Simulation summary

Crystal; Space group; Theory; Result
PtCu intermetallic; Pmmn, No. 59; DFT (LDA); unit cell volume (4 atoms) 52.14 Å³
CuBiO2 (copper bismuth oxide); P4mm, No. 99; PBE+D3(BJ); "cell volume 56.71 Å³; number of atoms in the cell 4"
FeMoF6 (iron molybdenum fluoride); P4122, No. 91; r²SCAN+U; "unit-cell volume 612.5 Å³; number of formula units Z 4; volume per atom 19.14 Å³"
KNa2GaH6; Fm-3m; PET-OMAD-S (machine-learned potential); "volume of the unit cell 572.4 Å³; number of formula units Z 4; volume per atom 14.31 Å³"
Pb3ZrTi2O9 (lead zirconium titanium oxide); P-3m1, No. 164; MACE-MPA-0 (machine-learned potential); unit cell volume (Z = 1) 202.3 Å³
TlSr2AcS4 (thallium strontium actinium sulfide); P2/m, No. 10; r²SCAN+rVV10; unit cell volume (Z = 1) 228.9 Å³
güggenite (MgCu2O3); -; DFT-r2SCAN; volume of the unit cell (Z = 2) 119.1 Å³
BaSrCa3Te5; Cm; DFT-r2SCAN; cell volume V (20 atoms) 715.1 Å³
Ba2GdNbO6; Fm-3m; PET-OMat-S (machine-learned potential); "unit-cell volume 639.2 Å³; number of atoms in the cell 40"
CdZnS2; P-4m2; DFT-PBE; "conventional cell volume 92.50 Å³; number of atoms in the cell 4"
Ta5NbC3 (tantalum niobium carbide); Cm, No. 8; DFT-r2SCAN; unit cell volume (Z = 2) 249.4 Å³
Zr2VS2Se4; P3m1, No. 156; rVV10; "unit cell volume 210.5 Å³; number of formula units Z 1"
CsTl4BrF4; P2/m, No. 10; DFT-PBEsol; "volume of the unit cell 246.8 Å³; number of atoms in the cell 10"
brownmillerite Sr2In2O5; Ima2; DFT-PBE; unit-cell volume (Z = 4) 581.3 Å³
Sr2ZnPbS4 (strontium zinc lead sulfide); P2/m, No. 10; DFT (LDA); "unit-cell volume 186.2 Å³; number of atoms in the cell 8; volume per atom 23.27 Å³"
Al2C (aluminum carbide); R-3m, No. 166; DFT-r2SCAN; cell volume V (hexagonal axes, 9 atoms) 119.1 Å³
LaPtInSi2 (lanthanum platinum indium silicide); Pmm2, No. 25; DFT-PBE; conventional cell volume (10 atoms) 206.1 Å³
C8H6S2; P21/c; r²SCAN+D3(BJ); "unit-cell volume (Z = 2) 365.9 Å³; volume per atom 11.43 Å³"
MgHg5Te6 (magnesium mercury telluride); P3m1, No. 156; PBEsol+D3(BJ); "unit cell volume (Z = 1) 390.5 Å³; volume per atom 32.54 Å³"
TaZr3C2N2; Cmmm, No. 65; BEEF-vdW; "unit-cell volume 194.2 Å³; number of atoms in the cell 16"
BaSrAgCuO4; Pmmm, No. 47; DFT-r2SCAN; volume of the conventional unit cell (Z = 1) 119.8 Å³
cobalt; Fm-3m, No. 225; DFT-r2SCAN; "volume of the conventional unit cell 43.71 Å³; number of atoms in the cell 4"
ZnVF6; R-3m; DFT-r2SCAN; cell volume V (hexagonal axes, 24 atoms) 258.2 Å³
CuHg2GaTe2S2; P1, No. 1; DFT-PBEsol; unit cell volume (8 atoms) 204.6 Å³
V9Ir7 intermetallic; I4/mmm, No. 139; DFT-PBE; cell volume (32 atoms) 444.8 Å³
Ge4S2SeTe; P4mm, No. 99; SevenNet-0 (machine-learned potential); "volume of the conventional unit cell 191.8 Å³; number of formula units Z 1; volume per atom 23.98 Å³"
gamma-Sr2GeSe4; -; r²SCAN+rVV10; "unit cell volume (Z = 4) 804.2 Å³; volume per atom 28.72 Å³"
AlB2-type ScB2; P6/mmm; DFT-PBEsol; "conventional cell volume 29.49 Å³; number of formula units Z 1"
Zn8SeTe7; Pmm2, No. 25; MACE-MPA-0 (machine-learned potential); "volume of the conventional unit cell 464.9 Å³; number of atoms in the cell 16"
Pb2MnO4 (lead manganese oxide); P-421c, No. 114; LAK; unit cell volume (56 atoms) 894.3 Å³
HfRhAu2; Cmcm; DFT-r2SCAN; "cell volume 269.4 Å³; number of atoms in the cell 16; volume per atom 16.84 Å³"
LiBaP (lithium barium phosphide); P63/mmc, No. 194; PBEsol+D3; "volume of the conventional unit cell 145.9 Å³; number of formula units Z 2; volume per atom 24.31 Å³"